Simulation summary

Task: estimate the r²SCAN+SOC result for n-type carriers in LiInP2O7 (space group #4).
Answer: absolute Seebeck coefficient S(T = 300 K) at doping level N = 1e+18 cm⁻³ -415 uV/K, absolute Seebeck coefficient S(T = 300 K) at doping level N = 1e+19 cm⁻³ -224 uV/K and absolute Seebeck coefficient S(T = 300 K) at doping level N = 1e+20 cm⁻³ -75 uV/K

Q: What does DFT (r2SCAN) give for Sc2V2C3 (space group C2/m)?
A: The elastic tensor component C44 is 135 GPa, the elastic tensor component C55 is 124 GPa, the elastic tensor component C66 is 138 GPa, the elastic tensor component C15 is 38.6 GPa, the elastic tensor component C25 is -4.4 GPa and the elastic tensor component C35 is 42.7 GPa.

Task: estimate the DFT (r2SCAN) result for Ti2RhGe2 (space group #12).
Answer: resistivity × MFP, worst axis 20.2 ×10⁻¹⁶ Ω m²

Task: estimate the r²SCAN+rVV10 result for MgTi3S6 (space group #164).
Answer: absorption cross section per particle volume (C_abs/V) for a small sphere immersed in water, 400 to 700 nm 8.2 μm²/μm³ and absorption cross section per particle volume (C_abs/V) for a small sphere immersed in water, 700 to 1350 nm 5.4 μm²/μm³

Task: estimate the DFT (r2SCAN) result for Y4CoNi3 (space group Pmm2).
Answer: minimum cobalt–nickel bond distance d_min 2.41 angstrom, d_NN(Ni–Ni) 2.44 angstrom, minimum yttrium–nickel bond distance d_min 2.85 angstrom and minimum yttrium–cobalt bond distance d_min 2.89 angstrom

Task: estimate the DFT (HSE06) result for WBO4 (space group I41/amd) (start: HSE06).
Answer: HSE06 starting-point band gap for G0W0 1.90 eV

Task: estimate the DFT (r2SCAN) result for V2NiAl (space group #123).
Answer: ⟨V_Bader⟩(V) 11.8 Å³, ⟨V_Bader⟩(Ni) 17.8 Å³ and ⟨V_Bader⟩(Al) 10.2 Å³

Task: estimate the r²SCAN+SOC result for holes in Ca3HfZr2N6 (space group #12) (remark: The undoped crystal's own electrons and holes change the coefficient by 10 μV/K or more up to 10¹⁸ per cm³ at 900 K, and the second set's often at heavier doping and lower temperature too. Those values hang on the gap, and on giving electrons and holes the same relaxation time. r2SCAN usually makes a gap too narrow. HSE06 gives these bands a gap of 1.38 eV).
Answer: maximum power factor divided by relaxation time at 600 K with a Seebeck coefficient magnitude of at least 100 μV/K 17 ×10¹⁰ W/(m K² s)

Task: estimate the DFT (r2SCAN) result for MgAg4Al2 (space group #139).
Answer: Ag 4d PDOS at E_F (states/eV/Ag atom) 0.034 and Al 3p PDOS at E_F (states/eV/Al atom) 0.27

Q: What does r²SCAN+SOC give for holes in Ca2PtSnO6 (space group #14)?
A: The absolute Seebeck coefficient S(T = 300 K) at doping level N = 1e+18 cm⁻³ is 584 uV/K, the absolute Seebeck coefficient S(T = 300 K) at doping level N = 1e+19 cm⁻³ is 386 uV/K, the absolute Seebeck coefficient S(T = 300 K) at doping level N = 1e+20 cm⁻³ is 200 uV/K and the absolute Seebeck coefficient S(T = 300 K) at doping level N = 1e+21 cm⁻³ is 75 uV/K.

Task: estimate the DFT (r2SCAN) result for RbY(SeO4)2 (space group #164).
Answer: energy above the convex hull 22 meV/atom, cohesive energy 4.40 eV atom⁻¹ and volumetric mass density 3.42 g/cm³

Task: estimate the r²SCAN and r²SCAN+rVV10 result for SnP2S6 (space group #146) (remark: signs depend on the cell's orientation).
Answer: bare electronic contribution to r33 2.75 pm/V, bare electronic contribution to r22 -2.08 pm/V, bare electronic contribution to r11 -0.12 pm/V, bare electronic contribution to r51 -0.09 pm/V, bare electronic contribution to r13 -0.06 pm/V and bare electronic contribution to r41 0.00 pm/V

Task: estimate the DFT (r2SCAN) result for KGa5Te8 (space group #3).
Answer: magnetization M 0.0 μB per atom

Q: What does DFT (r2SCAN) give for Hf4ZnC2N (space group #166)?
A: The absorption cross section per particle volume (C_abs/V) for a small sphere immersed in water, 400 to 700 nm is 14 μm²/μm³ and the absorption cross section per particle volume (C_abs/V) for a small sphere immersed in water, 700 to 1350 nm is 6.2 μm²/μm³.

Q: What does r²SCAN+rVV10 give for BiZrCl2 (space group P-1)?
A: The energy above the convex hull is 56 meV/atom, the cohesive energy is 4.26 eV atom⁻¹, the volumetric mass density is 5.76 g/cm³ and the SOC-corrected formation energy is -1.463 eV atom⁻¹.

Q: What does HSE06+SOC give for n-type carriers in Ag2CuAsSe4 (space group #82)?
A: The absolute Seebeck coefficient S(T = 300 K) at doping level N = 1e+18 cm⁻³ is -184 uV/K, the absolute Seebeck coefficient S(T = 300 K) at doping level N = 1e+19 cm⁻³ is -67 uV/K and the absolute Seebeck coefficient S(T = 300 K) at doping level N = 1e+20 cm⁻³ is -68 uV/K.